Simulation summary

tetragonal CsIn2VS4 (I-42m) was studied in GGA-PBE, where its net magnetization equals 0.00 μB/atom. La3S4 (I-43d) was studied in r2SCAN+rVV10, where its net magnetization equals 0.00 μB/atom.